Simulation summary

Within r²SCAN+rVV10, CdF2(111) [Fm-3m] deposited on CdCl2(0001) [R-3m], lattice match 2 is found to have a work of separation per unit area of 0.230 J/m^2, a smallest cross-interface atomic separation of 2.90 angstrom and an interface dipole barrier of 0.386 eV. Within r²SCAN+rVV10, C2/c LaNbO4(110) on Pnnm RuAs2(001) is found to have a work of separation per unit area of 0.917 J/m^2, a smallest cross-interface atomic separation of 2.10 angstrom and an interface dipole barrier of -1.63 eV. Ga2O3(01-12) [R-3c] deposited on MgTi2O5(110) [Cmcm] was studied in r²SCAN+rVV10, where its work of separation per unit area equals 1.51 J/m^2, its smallest cross-interface atomic separation equals 1.90 angstrom and its interface dipole barrier equals 0.53 eV. P4/nmm LaOBr(001) on F-43m InP(100) was studied in r²SCAN+rVV10, where its work of separation per unit area equals 0.469 J/m^2, its smallest cross-interface atomic separation equals 3.01 angstrom and its interface dipole barrier equals -0.0422 eV. Ag(001) on Ni2Si(100) (Co2Si structure) was studied in r²SCAN+rVV10, where its interface separation energy equals 2.37 J/m^2, its work of adhesion (limited to the metal's work of cohesion) equals 2.37 J/m^2, its contact angle θ equals 34 deg and its interfacial distance equals 1.80 angstrom. Within r²SCAN+rVV10, Im-3m Li(110) on P-62m Pd2Si(10-10), fit 3 is found to have a work of separation per unit area of 2.37 J/m^2, a smallest cross-interface atomic separation of 2.52 angstrom and a Φ(Li) − Φ(Pd2Si) of -1.42 eV. Within r²SCAN+rVV10, Ag(111) [Fm-3m] deposited on Cu2CdSnTe4(101) [I-42m], lattice match 3 (remark: this method failed a lab check: work of separation) is found to have a work of separation per unit area of 1.33 J/m^2. Within r²SCAN+rVV10, Pt(100) [Fm-3m] deposited on SrPd2(100) [Fd-3m], lattice match 2 is found to have a work of separation per unit area of 3.47 J/m^2, a smallest cross-interface atomic separation of 2.73 angstrom and a Φ(Pt) − Φ(SrPd2) of 1.99 eV. Within r²SCAN+rVV10, InGaSb2(100) [P-4m2] [zincblende (110)] deposited on BN(0001) [P63/mmc] is found to have a work of separation per unit area of 0.234 J/m^2, a smallest cross-interface atomic separation of 3.63 angstrom and an interface dipole barrier of 0.223 eV. MnSb(10-10) [P63/mmc] deposited on CuS2(110) [Pa-3] was studied in r²SCAN+rVV10, where its work of separation per unit area equals 1.78 J/m^2, its smallest cross-interface atomic separation equals 2.24 angstrom and its Φ(MnSb) − Φ(CuS2) equals -0.790 eV. VTc(110) [Pm-3m] deposited on Zr3Al3C5(0001) [P63/mmc] was studied in r²SCAN+rVV10, where its work of separation per unit area equals 3.53 J/m^2, its smallest cross-interface atomic separation equals 2.53 angstrom and its Φ(VTc) − Φ(Zr3Al3C5) equals 2.15 eV. an Ir(111)/Zr-ended SrZrO3(010) stack was studied in r²SCAN+rVV10 (remark: this method failed a lab check: a work of adhesion's change between two substrates), where its interface separation energy equals 1.55 J/m^2, its work of adhesion (limited to the metal's work of cohesion) equals 1.55 J/m^2 and its contact angle θ equals 118 deg. Within r²SCAN+rVV10, ZrSi(010) [Cmcm] deposited on Pb2OClF(010) [Cmme] (remark: this method failed a lab check: work of separation) is found to have a work of separation per unit area of 0.38 J/m^2. Within r²SCAN+rVV10, ZrH2(101) [I4/mmm] deposited on CsF(100) [Fm-3m] (remark: this method failed a lab check: work of separation) is found to have a work of separation per unit area of 0.44 J/m^2. Within r²SCAN+rVV10, Pa-3 CuS2(100) on Fm-3m CaTe(100) (remark: this method failed a lab check: work of separation) is found to have a work of separation per unit area of 0.365 J/m^2. a Cu(001)/TaN-ended Ta2N(10−11) stack was studied in r²SCAN+rVV10, where its interface separation energy equals 2.63 J/m^2, its work of adhesion (limited to the metal's work of cohesion) equals 2.63 J/m^2, its contact angle θ equals 72.5 deg and its interfacial distance equals 1.87 angstrom. a NiAl(110)/YF3(010) stack was studied in r²SCAN+rVV10 (remark: this method failed a lab check: a work of adhesion's change between two substrates), where its interface separation energy equals 0.360 J/m^2, its work of adhesion (limited to the metal's work of cohesion) equals 0.356 J/m^2 and its contact angle θ equals 145 deg. Pd(100) [Fm-3m] deposited on ZnIn2Te4(100) [I-4] was studied in r²SCAN+rVV10 (remark: this method failed a lab check: work of separation), where its work of separation per unit area equals 2.30 J/m^2. Ti3B4(001) [Immm] deposited on BN(110) [F-43m] was studied in r²SCAN+rVV10 (remark: this method failed a lab check: work of separation), where its work of separation per unit area equals 2.12 J/m^2. Within r²SCAN+rVV10, RbNdO2(10-14) [R-3m] deposited on GaN(110) [F-43m] is found to have a work of separation per unit area of 0.919 J/m^2, a smallest cross-interface atomic separation of 1.88 angstrom and an interface dipole barrier of -2.35 eV. Within r²SCAN+rVV10, a TiAl(101)/LiCl(001) stack (remark: this method failed a lab check: a work of adhesion's change between two substrates) is found to have an interface separation energy of 0.34 J/m^2, a work of adhesion (limited to the metal's work of cohesion) of 0.34 J/m^2 and a contact angle θ of 147 deg. Within r²SCAN+rVV10, PdAs2(110) [Pa-3] deposited on BAs(110) [F-43m] (remark: this method failed a lab check: work of separation) is found to have a work of separation per unit area of 1.65 J/m^2. Within r²SCAN+rVV10, Cu2O(110) [Pn-3m] deposited on Sr3SiO(001) [Pnma], lattice match 2 is found to have a work of separation per unit area of 2.48 J/m^2, a smallest cross-interface atomic separation of 2.00 angstrom and an interface dipole barrier of 1.36 eV. Within r²SCAN+rVV10, MoS2(0001) [R3m] deposited on MgAl2O4(111) [Fd-3m] is found to have a work of separation per unit area of 0.86 J/m^2, a smallest cross-interface atomic separation of 2.32 angstrom and an interface dipole barrier of 1.14 eV.